Formula & Space group & Functional & Remark & Total magnetic moment [μB per formula unit] \\
\hline
PmTa25C26 & R-3 & r2SCAN & 4f moments left out & 0.00 \\
tetragonal CoCu$_3$ & No. 123 & PBEsol & another spin order may be lower & 1.65 \\